First-principles data

* YPt6Ga (space group P4/mmm): r2SCAN meta-GGA average atomic basin volume of yttrium from Bader analysis 12.0 Å³, average atomic basin volume of platinum from Bader analysis 17.7 Å³, average atomic basin volume of gallium from Bader analysis 10.4 Å³
* Ni₂Sc₄C₅ (space group Pmm2, orthorhombic): r2SCAN meta-GGA average atomic basin volume of scandium from Bader analysis 9.8 Å³, average atomic basin volume of nickel from Bader analysis 13.3 Å³, average atomic basin volume of carbon from Bader analysis 12.8 Å³
* Rb3Ag2PdCl9 (space group P-3m1): r²SCAN+rVV10 average atomic basin volume of rubidium from Bader analysis 27.5 Å³, average atomic basin volume of silver from Bader analysis 16.1 Å³, average atomic basin volume of palladium from Bader analysis 13.8 Å³, average atomic basin volume of chlorine from Bader analysis 27.9 Å³
* Ba6Pd2I3Br (space group C2/m): r²SCAN+rVV10 average atomic basin volume of barium from Bader analysis 31.6 Å³, average atomic basin volume of palladium from Bader analysis 45.5 Å³, average atomic basin volume of iodine from Bader analysis 53.8 Å³, average atomic basin volume of bromine from Bader analysis 39.9 Å³
* Ti3Cu4Sn4 (space group Immm): r2SCAN meta-GGA average atomic basin volume of titanium from Bader analysis 13.0 Å³, average atomic basin volume of copper from Bader analysis 14.7 Å³, average atomic basin volume of tin from Bader analysis 23.9 Å³
* C₄H₇ClN₂Na₂O₄S (space group Imma, orthorhombic): r²SCAN+rVV10 average atomic basin volume of sodium from Bader analysis 8.4 Å³, average atomic basin volume of carbon from Bader analysis 7.3 Å³, average atomic basin volume of oxygen from Bader analysis 18.8 Å³, average atomic basin volume of nitrogen from Bader analysis 13.0 Å³, average atomic basin volume of hydrogen from Bader analysis 3.0 Å³, average atomic basin volume of sulfur from Bader analysis 32.8 Å³
* RaMg3Pb2 (space group C2/m): r2SCAN meta-GGA average atomic basin volume of radium from Bader analysis 36.4 Å³, average atomic basin volume of magnesium from Bader analysis 10.9 Å³, average atomic basin volume of lead from Bader analysis 58.8 Å³
* Ag4TeSe (space group Amm2): r2SCAN meta-GGA average atomic basin volume of silver from Bader analysis 20.7 Å³, average atomic basin volume of tellurium from Bader analysis 29.6 Å³, average atomic basin volume of selenium from Bader analysis 24.4 Å³
* La2MnRh3Ge4 (space group P-4m2): r2SCAN meta-GGA average atomic basin volume of lanthanum from Bader analysis 21.1 Å³, average atomic basin volume of manganese from Bader analysis 14.1 Å³, average atomic basin volume of rhodium from Bader analysis 20.5 Å³, average atomic basin volume of germanium from Bader analysis 17.9 Å³
* GaHfRu₂ (space group Fm-3m, cubic): r2SCAN meta-GGA average atomic basin volume of ruthenium from Bader analysis 18.0 Å³, average atomic basin volume of hafnium from Bader analysis 12.0 Å³, average atomic basin volume of gallium from Bader analysis 12.5 Å³
* Nb₃SrS₆ (space group P6₃/mcm, hexagonal): r2SCAN meta-GGA average atomic basin volume of strontium from Bader analysis 20.8 Å³, average atomic basin volume of niobium from Bader analysis 13.1 Å³, average atomic basin volume of sulfur from Bader analysis 26.5 Å³
* C10H13CuN3O6 (space group P-1): r²SCAN+rVV10 average atomic basin volume of nitrogen from Bader analysis 12.6 Å³, average atomic basin volume of hydrogen from Bader analysis 4.6 Å³, average atomic basin volume of copper from Bader analysis 11.2 Å³, average atomic basin volume of carbon from Bader analysis 8.3 Å³, average atomic basin volume of oxygen from Bader analysis 16.1 Å³
* Sc4Zn2Ga5 (space group P2/m): r2SCAN meta-GGA average atomic basin volume of scandium from Bader analysis 11.9 Å³, average atomic basin volume of zinc from Bader analysis 19.1 Å³, average atomic basin volume of gallium from Bader analysis 22.3 Å³
* Ir₄RhCo₅ (space group P-1, triclinic): r2SCAN meta-GGA average atomic basin volume of cobalt from Bader analysis 9.6 Å³, average atomic basin volume of rhodium from Bader analysis 14.3 Å³, average atomic basin volume of iridium from Bader analysis 16.0 Å³
* BiLa₃O₇ (space group Cmcm, orthorhombic): r2SCAN meta-GGA average atomic basin volume of lanthanum from Bader analysis 18.8 Å³, average atomic basin volume of bismuth from Bader analysis 13.0 Å³, average atomic basin volume of oxygen from Bader analysis 15.2 Å³
* AuPd₆Hf (space group P4/mmm, tetragonal): r2SCAN meta-GGA average atomic basin volume of hafnium from Bader analysis 12.3 Å³, average atomic basin volume of palladium from Bader analysis 16.0 Å³, average atomic basin volume of gold from Bader analysis 17.5 Å³
* Ce₃NaSe₄ (space group Pm-3m, cubic): r²SCAN+rVV10 average atomic basin volume of sodium from Bader analysis 9.2 Å³, average atomic basin volume of cerium from Bader analysis 22.2 Å³, average atomic basin volume of selenium from Bader analysis 34.9 Å³
* AuRb₂CsO (space group P4/mmm, tetragonal): r²SCAN+rVV10 average atomic basin volume of cesium from Bader analysis 37.8 Å³, average atomic basin volume of rubidium from Bader analysis 29.6 Å³, average atomic basin volume of gold from Bader analysis 53.1 Å³, average atomic basin volume of oxygen from Bader analysis 19.9 Å³
* AlW₄V₅ (space group P4/mmm, tetragonal): r2SCAN meta-GGA average atomic basin volume of vanadium from Bader analysis 10.8 Å³, average atomic basin volume of tungsten from Bader analysis 19.2 Å³, average atomic basin volume of aluminum from Bader analysis 13.9 Å³
* AlAgLa₃ (space group C2/m, monoclinic): r2SCAN meta-GGA average atomic basin volume of lanthanum from Bader analysis 27.8 Å³, average atomic basin volume of silver from Bader analysis 30.9 Å³, average atomic basin volume of aluminum from Bader analysis 32.2 Å³
* RbLuSe₂O₈ (space group P-3, trigonal): r2SCAN meta-GGA average atomic basin volume of rubidium from Bader analysis 27.7 Å³, average atomic basin volume of lutetium from Bader analysis 12.0 Å³, average atomic basin volume of selenium from Bader analysis 8.5 Å³, average atomic basin volume of oxygen from Bader analysis 18.1 Å³
* Ga (space group Cmcm, orthorhombic): r2SCAN meta-GGA average atomic basin volume of gallium from Bader analysis 18.1 Å³
* Zn₃AgLa₂ (space group Fmmm, orthorhombic): r2SCAN meta-GGA average atomic basin volume of lanthanum from Bader analysis 23.6 Å³, average atomic basin volume of silver from Bader analysis 25.8 Å³, average atomic basin volume of zinc from Bader analysis 21.9 Å³
* ZrSc₂YSb₂ (space group I4mm, tetragonal): r2SCAN meta-GGA average atomic basin volume of yttrium from Bader analysis 17.3 Å³, average atomic basin volume of scandium from Bader analysis 15.1 Å³, average atomic basin volume of zirconium from Bader analysis 22.8 Å³, average atomic basin volume of antimony from Bader analysis 37.2 Å³